Calculated properties

| formula | space group | case | theory | remark | result | expt. |
|---|---|---|---|---|---|---|
| Br6 Cs2 Sn1 Tl2 | No. 12 | - | r2SCAN+rVV10 | - | formation energy -1.3 eV per atom | - |
| Ba3 F10 Zr1 | No. 63 | temp. 300 K | r2SCAN | - | median free path (heat carriers) 2.2 nm; median speed (heat carriers) 2.0 km/s; median lifetime (heat carriers) 1.6 ps | - |
| hcp Ho | No. 194 | - | r2SCAN | - | states at the Fermi level per eV per atom of its element (Ho 5d) 0.76 | - |
| calcium fluoride (111) [Fm-3m] covered by Nb5B6(010) [Cmmm] | - | - | r2SCAN+rVV10 | - | shortest distance across 2.27 Å; interface dipole 1.83 eV | - |
| Cl1 O3 Se1 Yb1 | No. 62 | - | r2SCAN | - | largest spin moment within a sphere 0.93 μB | - |
| Al1 B14 Li1 | No. 74 | - | r2SCAN with spin–orbit coupling | - | undoped carriers of each sign (900 K) 1.3e+16 per cm³ | - |
| Br6 Ce1 K3 | No. 14 | - | r2SCAN+U | - | energy above hull 20 meV/atom; density 3.26 g/cm³ | - |
| CoCu2GeAs3 | Pc | - | r2SCAN+rVV10 | - | calculated band gap 0.0 eV | - |
| Ge1 Sb1 Te3 | No. 148 | electrons in the conduction band | r2SCAN with spin–orbit coupling | The undoped crystal's own electrons and holes change the coefficient by 10 μV/K or more up to 10¹⁸ per cm³ at 600 K and up to 10¹⁹ at 900 K, and the second set's often at heavier doping and lower temperature too. Those values hang on the gap, and on giving electrons and holes the same relaxation time. r2SCAN usually makes a gap too narrow. HSE06 gives these bands a gap of 0.34 eV | highest power factor over relaxation time (with a coefficient of at least 100 microvolt per K, 300 K) 1.3 ×10¹⁰ W/(m K² s) | - |
| ordered Cd0.75Hg0.25Te | No. 25 | - | PBE0-1/3 | - | calculated band gap 2.2 eV | Cd0.75Hg0.25Te (alloy, F-43m): optical gap 1.15 eV (film, electrodeposited as x = 0.72, annealed at 300 C with Hg loss, optical absorption) |
| copper dialuminide (110) [I4/mcm] covered by HfSiS(001) [P4/nmm] | - | - | r2SCAN+rVV10 | - | work of separation 0.641 J/m²; shortest distance across 2.39 Å; contact potential 0.245 eV | - |
| Al13 La16 | No. 189 | - | r2SCAN | - | density 5.21 g/cm³ | - |
| Au2 Mg1 Se3 Sn1 Te1 | No. 8 | - | PBEsol | - | lowest optical phonon at the zone centre (negative if imaginary) -42.04 cm⁻¹ | - |
| In5 Ir3 La2 | No. 36 | - | r2SCAN | - | mean Bader basin volume (La) 21.5 Å³; mean Bader basin volume (Ir) 26.2 Å³; mean Bader basin volume (In) 20.4 Å³ | - |
| Ag4Al5 | Cm | - | r2SCAN | - | interband ε2 (3 eV) 11; interband ε2 (5 eV) 2.9 | - |
| In2Ga5P7 | R3m | +4.5% uniaxial strain along [0001] | HSE06 | - | calculated band gap 1.3 eV | - |
| Na2NbF6 | P42/mnm | - | HSE06 | - | sizes of the largest moments within atomic spheres (Nb) 0.48 μB | - |
| MgBe2N2(0001) [P-3m1] covered by boron nitride (0001) [P63/mmc] | - | - | r2SCAN+rVV10 | - | work of separation 0.390 J/m²; shortest distance across 3.26 Å; interface dipole -0.279 eV | - |
| CaMn2Bi2 | P21/m | at 300 K | r2SCAN | - | frequency below which heat is carried (50%) 31 cm-1; frequency below which heat is carried (90%) 58 cm-1 | - |
| K1 O6 Pb1 Ta2 | No. 225 | [110] axis strained uniaxially by -1% | SevenNet-0 (machine-learned potential) | - | energy relative to the unstrained cell 0.793 meV/atom; uniaxial stress, positive in tension -1.884 GPa | - |
| MgBeSe2 | I-42d | - | r2SCAN | - | highest mode slope 10.2 cm-1/GPa; highest mode Gruneisen parameter 1.28; least Gruneisen parameter of modes from 50 cm-1 -0.8; bulk modulus 62 GPa | - |
| Ce2 O2 Sn1 | No. 139 | - | r2SCAN | - | states at the Fermi level per eV per atom of its element (Ce 5d) 0.11; states at the Fermi level per eV per atom of its element (Ce 4f) 0.78; states at the Fermi level per eV per atom of its element (Sn 5s) 0.039; states at the Fermi level per eV per atom of its element (Sn 5p) 0.38; states at the Fermi level per eV per atom of its element (O 2p) 0.032 | - |
| Br9 C2 Er5 | No. 14 | - | r2SCAN+rVV10 shifted to the HSE06 gap | - | refractive index at 589 nm (at 51° from c) 2.17; refractive index at 589 nm (along b) 2.26; refractive index at 589 nm (at 20° from a) 2.30 | - |
| Ag1 Li12 O29 Si6 Ti5 | No. 35 | - | HSE06 | - | calculated band gap 2.4 eV | - |